First-principles data

According to derived from r2SCAN and from the RPA on formation and cohesion (on r2SCAN's orbitals), B1 tantalum carbide has a shift in formation energy E_f on going from DFT to RPA of -0.042 eV atom⁻¹.